Computed values

Formula; Space group; Case; measured; Method; Shear elastic modulus [GPa]; E [GPa]
U₃BaRb₄O₁₂; Fmm2; no spin; -; r2SCAN+rVV10; 24; 64
Ti2Ru2Rh4B; Imm2; -; -; r2SCAN; 131; 337
In₂Au₅Pt; Pmm2; -; -; r2SCAN; 21; 60
Li2YbPb; Fm-3m; -; -; r2SCAN; 26.5; 63
zircon-type VCeO₄; -; -; -; r2SCAN+U; 37; 101
CaCO₃; P-1; -; CaCO3 (calcite, R-3c): shear modulus = 30.6 GPa, Young's modulus = 84 GPa (polycrystal, quasi-isotropic average); r2SCAN; 29; 77
Ti₂Sr₂Sb₂OF₂; I4/mmm; -; -; r2SCAN; 44; 108
MnCoN₂; I-42d; -; -; r2SCAN; 59; 158
V₆Ta₂Hf; P-3m1; -; -; PBE; 16; 46
Mn₅H₂F₈; I4₁md; -; -; r2SCAN+U; 28; 75
Ba₂Ge₂VO₇Cl; P4bm; -; -; r2SCAN+U; 43.5; 112
YGdSe₂S; Cmcm; -; -; r2SCAN+rVV10; 37; 96
TiOs3; Pm-3m; -; -; PBE; 128.7; 339
Zn₄Au₅Pd₂Sc₃; R-3m; -; -; r2SCAN; 25; 71
OsHf₂B₂; P4/mbm; -; -; r2SCAN; 187; 450
Mo₂V₂O₁₁; P-1; -; -; r2SCAN+rVV10; 48; 125
AlPd₂NaO₆; Cm; -; -; r2SCAN+rVV10; 36; 92
LiEuAs; P63/mmc; -; -; r2SCAN; 39; 91
MnCr₃B₂; Fdd2; -; -; r2SCAN; 195.3; 457
AuKSb; P6₃/mmc; -; -; r2SCAN; 14; 36
Al₃Na₄BS₈; C2; -; -; r2SCAN+rVV10; 20.4; 53.5